CaNi3Ag2 (Cmmm) by DFT-r2SCAN => cell volume (Z = 2) 191.9 Å³
AlCa₃Sb₄Sc (P2₁) by DFT-r2SCAN => cell volume 540.5 Å³, number of atoms in the cell 18
SrRh3B2 (P6/mmm) by DFT-r2SCAN => cell volume (Z = 1) 81.06 Å³, volume per atom 13.51 Å³
ReS₄W (P6̄m2) by rVV10 => cell volume 111.4 Å³, number of atoms in the cell 6, volume per atom 18.56 Å³
AuSbV2O7 (C2) by PET-MAD-S 1.6+D3(BJ) (machine-learned potential) => cell volume 314.1 Å³, number of formula units Z 2, volume per atom 14.28 Å³
LuMg₂ (Fd3̄m) by DFT-r2SCAN => cell volume (24 atoms) 592.8 Å³
PbS₄W (I4₁/a) by DFT-PBEsol => cell volume 588.3 Å³, number of formula units Z 4
AlCu₃S₄ (I4̄2m) by r2SCAN+rVV10 => cell volume (Z = 2) 283.0 Å³
Ca2UP2O10 (C2/m) by HISS => cell volume 387.6 Å³, number of formula units Z 2, volume per atom 12.92 Å³
AgAlSe₂ (silver aluminum selenide) (P4₂/m) by DFT (LDA) => cell volume (8 atoms) 209.0 Å³, volume per atom 26.13 Å³
ZrTi3Nb (C2/m) by DFT-r2SCAN => cell volume 374.6 Å³, number of formula units Z 4
InPt₂U₂ (P4₂/mnm) by DFT-PBEsol => cell volume (Z = 4) 409.8 Å³
GaRu₂SiY (I4mm) by AM05 => cell volume (10 atoms) 168.4 Å³
Se₅Y₄ (I4/m) by DFT-r2SCAN => cell volume (Z = 2) 470.7 Å³
GaInN₂ (P4̄m2) by DFT-PBEsol => cell volume 53.26 Å³, number of formula units Z 1
HfK₂S₆Sc₂ (C2/m) by DFT-r2SCAN => cell volume 543.2 Å³, number of formula units Z 2